First-principles data

| Formula | Symmetry | Theory | Remark | Result |
|---|---|---|---|---|
| Ag6CdAl | P4/mmm | DFT (LDA) | - | cell volume 129.8 Å³; number of atoms in the cell 8; volume per atom 16.22 Å³ |
| Y2ThRu6 | R-3m, No. 166 | DFT (r2SCAN) | - | unit cell volume (hexagonal axes) 970.9 Å³; number of atoms in the cell 54 |
| ScHf2NbO8 | I-4m2 | DFT (r2SCAN) | - | unit-cell volume (24 atoms) 308.1 Å³; volume per atom 12.84 Å³ |
| Ti5Pd3Si8 | Pm, No. 6 | DFT-PBEsol | - | volume of the conventional unit cell (16 atoms) 230.8 Å³; volume per atom 14.42 Å³ |
| Nb9Te8 | P1 | DFT (r2SCAN) | - | unit-cell volume (Z = 1) 412.4 Å³ |
| CoNi3Sn4 | R3, No. 146 | DFT-PBE | - | cell volume V (hexagonal axes, 24 atoms) 391.6 Å³ |
| CsFeMo2O8 | P-3m1, No. 164 | r²SCAN+U | - | conventional cell volume (12 atoms) 227.9 Å³ |
| Cs6OS2 | P21/c, No. 14 | r²SCAN+rVV10 | - | unit cell volume 652.7 Å³; number of formula units Z 2 |
| CuZr2 | C2/m | EAM (force field) | - | unit-cell volume 237.2 Å³; number of formula units Z 4; volume per atom 19.77 Å³ |
| CrB | Cmcm | DFT (r2SCAN) | - | unit cell volume (8 atoms) 65.82 Å³ |
| KPb2O6I | Fm-3m, No. 225 | MACE-MPA-0 (machine-learned potential) | - | unit cell volume 641.3 Å³; number of formula units Z 4; volume per atom 16.03 Å³ |
| Rh2Ga | Pnma | DFT-PBE | - | cell volume V (Z = 4) 169.6 Å³; volume per atom 14.13 Å³ |
| KNaAu2S4 | P4/m, No. 83 | DFT (r2SCAN) | - | unit cell volume 185.8 Å³; number of formula units Z 1 |
| (H3O)ReO4 | P41, No. 76 | r²SCAN+rVV10 | - | unit cell volume 398.9 Å³; number of formula units Z 4; volume per atom 11.08 Å³ |
| BaSrCa4P2Bi2 | I4mm | DFT (r2SCAN) | - | volume of the conventional unit cell 741.0 Å³; number of atoms in the cell 20 |
| WRh4Ir2 | C2/m, No. 12 | DFT (r2SCAN) | - | unit-cell volume (14 atoms) 197.7 Å³; volume per atom 14.12 Å³ |
| Li3Bi | P63/mmc, No. 194 | PET-OMAD-S (machine-learned potential) | - | unit cell volume (8 atoms) 164.8 Å³; volume per atom 20.59 Å³ |
| Th2Ge2SiTe | Ama2, No. 40 | DFT (r2SCAN) | - | cell volume V 606.2 Å³; number of atoms in the cell 24; volume per atom 25.26 Å³ |
| BaSO3 | P21/m, No. 11 | PET-OMat-S (machine-learned potential) | - | unit cell volume (10 atoms) 171.9 Å³; volume per atom 17.19 Å³ |
| RaAg2SnSe4 | I222, No. 23 | r²SCAN+rVV10 | - | unit-cell volume (16 atoms) 460.6 Å³; volume per atom 28.79 Å³ |
| SrCaCl2Br2 | P-1, No. 2 | DFT (r2SCAN) | - | unit-cell volume (12 atoms) 367.4 Å³ |
| SiSn | R-3m | GFN1-xTB (tight binding) | - | unit cell volume (hexagonal axes) 327.4 Å³; number of formula units Z 6 |
| Ca3ZnO4 | Cm, No. 8 | DFT (r2SCAN) | - | conventional cell volume 244.2 Å³; number of atoms in the cell 16; volume per atom 15.26 Å³ |
| AuMn | Pm-3m, No. 221 | DFT-PBEsol | not the ground state | unit-cell volume (2 atoms) 31.41 Å³; volume per atom 15.70 Å³ |
| Ga2AlAsP2 | C2221, No. 20 | DFT (r2SCAN) | - | cell volume V 507.0 Å³; number of atoms in the cell 24; volume per atom 21.12 Å³ |
| NbZn | P4/mmm, No. 123 | DFT-PBEsol | - | unit cell volume 30.94 Å³; number of atoms in the cell 2; volume per atom 15.47 Å³ |
| CuAu8Ga2 | C2/m, No. 12 | DFT (r2SCAN) | - | unit cell volume 396.2 Å³; number of atoms in the cell 22 |
| Sn2GeC9 | P3m1, No. 156 | hybrid DFT (HSE06) | - | volume of the unit cell (12 atoms) 114.8 Å³; volume per atom 9.569 Å³ |
| rocksalt PbTe | - | DFT-PBE | - | unit-cell volume (8 atoms) 283.4 Å³; volume per atom 35.43 Å³ |
| GaAl4Sb5 | Imm2, No. 44 | DFT (r2SCAN) | - | cell volume (20 atoms) 586.8 Å³; volume per atom 29.34 Å³ |
| CsHfZr3As2Te4 | Pm, No. 6 | DFT (r2SCAN) | - | unit-cell volume (11 atoms) 343.3 Å³ |
| TiW18O38 | C2/m, No. 12 | r²SCAN+U | - | unit cell volume 1318 Å³; number of atoms in the cell 114; volume per atom 11.56 Å³ |